monoclinic Gd$_{2}$TiO$_{5}$ (P2$_{1}$/c, monoclinic) by r2SCAN meta-GGA → isochoric molar heat capacity at 50 K 28.8 J/(mol K), isochoric molar heat capacity at 100 K 72.8 J/(mol K), isochoric molar heat capacity at 200 K 128.8 J/(mol K), isochoric molar heat capacity at 298 K 156.8 J/(mol K), isochoric molar heat capacity at 600 K 185.6 J/(mol K), isochoric molar heat capacity at 1000 K 194.4 J/(mol K)
Ag3VSe2S2 (Cmm2) by r²SCAN+rVV10 → isochoric molar heat capacity at 50 K 72.0 J/(mol K), isochoric molar heat capacity at 100 K 124.0 J/(mol K), isochoric molar heat capacity at 200 K 169.6 J/(mol K), isochoric molar heat capacity at 298 K 184.8 J/(mol K), isochoric molar heat capacity at 600 K 195.2 J/(mol K), isochoric molar heat capacity at 1000 K 198.4 J/(mol K)
hexagonal HoPdZn (P$\bar{6}$2m, hexagonal) by r2SCAN meta-GGA → isochoric molar heat capacity at 50 K 36.3 J/(mol K), isochoric molar heat capacity at 100 K 60.3 J/(mol K), isochoric molar heat capacity at 200 K 70.8 J/(mol K), isochoric molar heat capacity at 298 K 72.9 J/(mol K), isochoric molar heat capacity at 600 K 74.4 J/(mol K), isochoric molar heat capacity at 1000 K 74.7 J/(mol K)
trigonal ThSnI$_{6}$ (P$\bar{3}$1c, trigonal) by r²SCAN+rVV10 → isochoric molar heat capacity at 50 K 140.0 J/(mol K), isochoric molar heat capacity at 100 K 179.2 J/(mol K), isochoric molar heat capacity at 200 K 193.6 J/(mol K), isochoric molar heat capacity at 298 K 196.8 J/(mol K), isochoric molar heat capacity at 600 K 199.2 J/(mol K), isochoric molar heat capacity at 1000 K 199.2 J/(mol K)
AgMnSnS4 (Imma) by r2SCAN meta-GGA → isochoric molar heat capacity at 50 K 45.5 J/(mol K), isochoric molar heat capacity at 100 K 96.6 J/(mol K), isochoric molar heat capacity at 200 K 144.9 J/(mol K), isochoric molar heat capacity at 298 K 159.6 J/(mol K), isochoric molar heat capacity at 600 K 170.8 J/(mol K), isochoric molar heat capacity at 1000 K 172.9 J/(mol K)
Cu2MnGaTe4 (I-42m) by r²SCAN+rVV10 → isochoric molar heat capacity at 50 K 83.2 J/(mol K), isochoric molar heat capacity at 100 K 146.4 J/(mol K), isochoric molar heat capacity at 200 K 183.2 J/(mol K), isochoric molar heat capacity at 298 K 192.0 J/(mol K), isochoric molar heat capacity at 600 K 197.6 J/(mol K), isochoric molar heat capacity at 1000 K 199.2 J/(mol K)
2H-CrSe$_{2}$ by r²SCAN+rVV10 → isochoric molar heat capacity at 50 K 18.0 J/(mol K), isochoric molar heat capacity at 100 K 42.9 J/(mol K), isochoric molar heat capacity at 200 K 63.3 J/(mol K), isochoric molar heat capacity at 298 K 69.3 J/(mol K), isochoric molar heat capacity at 600 K 73.2 J/(mol K), isochoric molar heat capacity at 1000 K 74.4 J/(mol K)
orthorhombic TiRu$_{3}$O$_{8}$ (Immm, orthorhombic) by r2SCAN meta-GGA → isochoric molar heat capacity at 50 K 19 J/(mol K), isochoric molar heat capacity at 100 K 71 J/(mol K), isochoric molar heat capacity at 200 K 166 J/(mol K), isochoric molar heat capacity at 298 K 220 J/(mol K), isochoric molar heat capacity at 600 K 275 J/(mol K), isochoric molar heat capacity at 1000 K 290 J/(mol K)